First-principles data

* YAsS4 (P-1), sheet, 2 layers: HSE06+D3 cleavage energy 0.19 J/m²
* CdV₂Br₆ (C2/m, No. 12), 2D slab, 1 ML: DFT (LDA) (remark: not the ground state) cleavage energy 0.16 J/m²
* SbP (P-1, No. 2), 2D slab, 4-layer stack: r²SCAN+D3(BJ) (remark: doubtful) cleavage energy 0.39 J/m²
* ScBiTe3 (R3m), sheet, 1 layer: HSE06+D3 cleavage energy 0.31 J/m²
* Ga₂InTe₃ (Cm, No. 8), 2D slab, 2-layer stack: PET-OMat-S+D3(BJ) (machine-learned potential) cleavage energy 0.31 J/m²
* PtHf₂S₃Se₃ (Cm, No. 8), 2D slab, 1 ML: HSE06+D3 cleavage energy 0.27 J/m²
* ordered WS₁.₅Se₀.₅ (Pc, No. 7), 2D slab, 2-layer stack: rVV10 cleavage energy 0.49 J/m²
* ordered Sb₂S₀.₅Te₂.₅ (Cm, No. 8), 2D slab, 2-layer stack: r²SCAN+D3(BJ) cleavage energy 0.32 J/m²
* TiCl₂ (Fmm2, No. 42), 2D slab, 1 ML: r²SCAN+D3(BJ) cleavage energy 0.30 J/m²
* In5GaSe3S3 (Cm), sheet, 1 layer: r²SCAN+D3(BJ)-ATM cleavage energy 0.21 J/m²
* NiC4N2H8O4 (C2/m), sheet, 2 layers: rVV10 cleavage energy 0.53 J/m²
* Ni₃RhSe₈ (P-3m1, No. 164), 2D slab, 1 ML: rVV10 cleavage energy 0.73 J/m²
* ordered Hf₀.₅Zr₀.₅SSe (C2/m, No. 12), 2D slab, 1 ML: PET-OMAD-S+D3(BJ) (machine-learned potential) cleavage energy 0.69 J/m²
* LaFAt₂ (R3m, No. 160), 2D slab, 2-layer stack: PET-MAD-S 1.6+D3(BJ) (machine-learned potential) cleavage energy 0.29 J/m²
* Mn₂MgO₈ (P-3m1, No. 164), 2D slab, 1 ML: r²SCAN+D3(BJ) cleavage energy 0.32 J/m²
* BiCaBS₄ (C2/m, No. 12), 2D slab, 2-layer stack: HSE06+D3 cleavage energy 0.29 J/m²